{"compound": "AlZn3Nb2", "space_group": "R-3m", "system": "(01-12) face, top layer a half-occupied layer of Zn, then Nb", "method": "r2SCAN meta-GGA", "mean tensile surface stress (τ_11 + τ_22)/2 [N/m]": 2.3}